GFN1-xTB (tight binding) gives Cu (space group Fm-3m) a volume of the conventional unit cell (4 atoms) of 55.90 Å³.
EAM (force field) predicts that W3Mo (space group #65) has a volume of the conventional unit cell of 254.1 Å³, a number of formula units Z of 4 and a volume per atom of 15.88 Å³.